{"formula": "Rb2LaPuO6", "sg": "Fm-3m", "xc": "r2SCAN", "electron density of states mass [m_e]": 23, "effective density of conduction states at 300 K [per cm³]": 2.8e+21, "distance to the next conduction band of its spin [eV]": 0.00, "hole mass [m_e]": 2.1, "hole density of states mass [m_e]": 4.9, "effective density of valence states at 300 K [per cm³]": 2.7e+20}